DFT results

BiGaFe₄ [P-62m] by r²SCAN => net magnetic moment 10.27 μB per formula unit
MnMgTe₂ [I-42d] by r²SCAN => net magnetic moment 0.00 μB per formula unit
W2Sb [P4/nmm] by r²SCAN => net magnetic moment 0.00 μB per formula unit
SrGe₅P₆Se₁₈ [Pc] by r²SCAN+rVV10 => net magnetic moment 0.00 μB per formula unit
TiCo [Pm-3m] by GGA-PBEsol (remark: doubtful) => net magnetic moment 0.61 μB per formula unit
MoTaB₂ [P2₁/m] by r²SCAN => net magnetic moment 0.00 μB per formula unit
V₂CaO₄ [Fd-3m] by GGA-PBEsol (remark: another spin order may be lower) => net magnetic moment 3.97 μB per formula unit
TaBa₁₆P₇O₂₄N₈ [Cm] by r²SCANh => net magnetic moment 0.00 μB per formula unit
ScOs2 [P63/mmc] by SCAN => net magnetic moment 0.00 μB per formula unit
YLa₄ON₄ [I4/m] by r²SCAN+rVV10 => net magnetic moment 0.00 μB per formula unit
Be₆ScC₄ [R-3m] by r²SCAN => net magnetic moment 0.00 μB per formula unit
CaSi₃F [P-3m1] by r²SCAN => net magnetic moment 0.00 μB per formula unit
Mn₃GeC [I4/mcm] by r²SCAN => net magnetic moment 1.06 μB per formula unit
ZrSiSb [P4/nmm] by r²SCAN+rVV10 => net magnetic moment 0.00 μB per formula unit
Ga₂Ni₄Sr₆O₁₇ [P-1] by r²SCAN+U => net magnetic moment 0.00 μB per formula unit
RbH₃ClF₃ [R3] by r²SCAN => net magnetic moment 0.00 μB per formula unit
GaCu₂Ba₃ [Cmcm] by r²SCAN (remark: the magnetic order is undecided) => net magnetic moment 0.2 μB per formula unit
HfZn₃PN₅ [Pna2₁] by r²SCAN+rVV10 => net magnetic moment 0.00 μB per formula unit
RhFe₃Hf₄ [Pmmm] by mBEEF (remark: other calculations of this phase find no net moment) => net magnetic moment 1.30 μB per formula unit
CsSrSb [P4/nmm] by r²SCAN+rVV10 => net magnetic moment 0.00 μB per formula unit
Ta4W3 [I4/mmm] by r²SCAN => net magnetic moment 0.00 μB per formula unit
NiBa₂B₆O₁₂ [R-3] by rev-vdW-DF2 (remark: another spin order may be lower) => net magnetic moment 2.02 μB per formula unit
IrNiCl₆ [C2] by PBE+D3(BJ) => net magnetic moment 1.00 μB per formula unit
CrWO4 [P-1] by HSE => net magnetic moment 0.00 μB per formula unit